BEEF-vdW predicts that Fe₂Ni₉Pb (P4/mmm, #123) has a cell volume V of 147.1 Å³ and a number of formula units Z of 1.
r2SCAN+rVV10 predicts that MnZr₃N₅ (P2/m, #10) has a cell volume V of 239.8 Å³ and a number of atoms in the cell of 18.
PET-OMat-S (machine-learned potential) predicts that Cd₂SnS₄ (I-42m, #121) has a cell volume V of 388.8 Å³ and a number of atoms in the cell of 14.
MACE-MPA-0 (machine-learned potential) gives Ag₄Pd (Ccce, #68) a cell volume V (20 atoms) of 394.3 Å³ and a volume per atom of 19.71 Å³.